{"formula": "β-GaS", "sg": "P63/mmc", "case": "neutral Ga vacancy, Ga-rich", "xc": "r2SCAN+rVV10", "formation energy before geometry optimization [eV]": 4.44}
{"formula": "ferroelectric Ta₂Bi₂SrO₉", "case": "neutral O monovacancy, 8b lattice site, (x, y, z) = (0.25, 0.02, 0.3), O-rich chemical potential limit", "xc": "r2SCAN meta-GGA", "formation energy before geometry optimization [eV]": 4.18, "total magnetic moment change ΔM [μ_B]": 0.0}
{"formula": "calcium zinc oxide Ca₄ZnO₅", "sg": "I4, no. 79", "case": "neutral Zn monovacancy, Zn-rich", "xc": "r2SCAN meta-GGA", "formation energy before geometry optimization [eV]": 6.38, "total magnetic moment change ΔM [μ_B]": 2}
{"formula": "lanthanum tungsten oxide La₆WO₁₂", "sg": "R3̄, no. 148", "case": "neutral O monovacancy, at (0.04, 0.86, 0.89), Wyckoff 18f, μ_O at the O-rich limit", "xc": "r2SCAN meta-GGA", "formation energy before geometry optimization [eV]": 6.54, "total magnetic moment change ΔM [μ_B]": 0.0}
{"formula": "InAl3Sb4", "sg": "P-43m", "case": "neutral Al vacancy, Al-rich", "xc": "r2SCAN+rVV10", "formation energy before geometry optimization [eV]": 3.39}
{"formula": "La₃Ni intermetallic", "sg": "Pnma, no. 62", "case": "neutral La monovacancy, 8d (0.16, 0.07, 0.68), La-rich chemical potentials", "xc": "r2SCAN meta-GGA", "formation energy before geometry optimization [eV]": 2.11}
{"formula": "Cr₃Ba₂As₂O₂", "sg": "I4/mmm, no. 139", "case": "neutral As monovacancy, As-rich", "xc": "r2SCAN meta-GGA", "formation energy before geometry optimization [eV]": 3.02, "total magnetic moment change ΔM [μ_B]": 0.0}
{"formula": "Ca₂PdGa intermetallic", "sg": "R3m, no. 160", "case": "neutral Pd monovacancy, Pd-rich", "xc": "r2SCAN+rVV10", "formation energy before geometry optimization [eV]": 1.96}
{"formula": "calcium hafnium oxide Ca₂HfO₄", "sg": "Pbam, no. 55", "case": "neutral O monovacancy, 4g (0.23, 0.04, 0), oxygen-rich growth", "xc": "r2SCAN meta-GGA", "formation energy before geometry optimization [eV]": 7.11, "total magnetic moment change ΔM [μ_B]": 0.0}
{"formula": "MgCdO2", "sg": "R-3m", "case": "neutral Mg vacancy, Mg-rich", "xc": "r2SCAN meta-GGA", "formation energy before geometry optimization [eV]": 9.53}
{"formula": "magnesium rhodium aluminum boride Mg₂Rh₅AlB₂", "sg": "P4/mbm, no. 127", "case": "neutral Al monovacancy, Al-rich", "xc": "r2SCAN meta-GGA", "formation energy before geometry optimization [eV]": 3.86, "total magnetic moment change ΔM [μ_B]": 0.0}
{"formula": "CeAuSn intermetallic", "sg": "P6₃mc, no. 186", "case": "neutral Au monovacancy, Au-rich", "xc": "r2SCAN meta-GGA", "formation energy before geometry optimization [eV]": 1.69}
{"formula": "sillenite-type Bi₁₂GeO₂₀", "case": "neutral Ge monovacancy, Ge-rich", "xc": "r2SCAN meta-GGA", "formation energy before geometry optimization [eV]": 11.74, "total magnetic moment change ΔM [μ_B]": 2}
{"formula": "Mn2FeAl3", "sg": "P4/mmm", "case": "neutral Mn vacancy, Mn-rich", "xc": "r2SCAN meta-GGA", "formation energy before geometry optimization [eV]": 1.59}
{"formula": "α-TiO", "case": "neutral O monovacancy, 4i site at (0.18, 0, 0.32), O-rich conditions", "xc": "r2SCAN+U", "formation energy before geometry optimization [eV]": 6.54}
{"formula": "monoclinic WY₂O₆", "case": "neutral W monovacancy, W-rich", "xc": "r2SCAN meta-GGA", "formation energy before geometry optimization [eV]": 19.39, "total magnetic moment change ΔM [μ_B]": 0.0}
{"formula": "antiperovskite Cr₃AsN", "case": "neutral As monovacancy, As-rich", "xc": "r2SCAN meta-GGA", "remark": "ends as Cr on As's site beside a vacancy of Cr", "formation energy before geometry optimization [eV]": 3.28, "total magnetic moment change ΔM [μ_B]": 3.4}
{"formula": "Cu3Ta7O19", "sg": "P63/m", "case": "neutral O vacancy, site 4e at 0 0 0.16, O-rich", "xc": "r2SCAN meta-GGA", "formation energy before geometry optimization [eV]": 5.61, "total magnetic moment change ΔM [μ_B]": 0.0}
{"formula": "Sc₂CrFe₃ intermetallic", "sg": "P6₃/mmc, no. 194", "case": "neutral Sc monovacancy, Sc-rich", "xc": "r2SCAN meta-GGA", "formation energy before geometry optimization [eV]": 3.37, "total magnetic moment change ΔM [μ_B]": -1.4}
{"formula": "indium aluminum nitride In₂AlN₃", "sg": "Cmc2₁, no. 36", "case": "neutral N monovacancy, 8b lattice site, (x, y, z) = (0.15, 0.18, 0.6), N-rich chemical potential limit", "xc": "r2SCAN meta-GGA", "formation energy before geometry optimization [eV]": 2.22}
{"formula": "YPtGe2", "sg": "Immm", "case": "neutral Y vacancy, site 4i at 0 0 0.2, Y-rich", "xc": "r2SCAN meta-GGA", "formation energy before geometry optimization [eV]": 3.65, "total magnetic moment change ΔM [μ_B]": 0.0}
{"formula": "Y5Mg8Cu5", "sg": "Pmma", "case": "neutral Mg vacancy, site 2f at 0.25 0.5 0.54, Mg-rich", "xc": "r2SCAN meta-GGA", "remark": "ends as Cu on Mg's site beside a vacancy of Cu", "formation energy before geometry optimization [eV]": 1.69, "total magnetic moment change ΔM [μ_B]": 0.0}
{"formula": "RhSbS", "sg": "P213", "case": "neutral Rh vacancy, Rh-rich", "xc": "r2SCAN meta-GGA", "formation energy before geometry optimization [eV]": 3.88, "total magnetic moment change ΔM [μ_B]": 1}
{"formula": "praseodymium chromium boride PrCr₂B₆", "sg": "Immm, no. 71", "case": "neutral Pr monovacancy, Pr-rich", "xc": "r2SCAN meta-GGA", "formation energy before geometry optimization [eV]": 4.10, "net magnetic moment change without the 4f contribution [μ_B]": 0.1}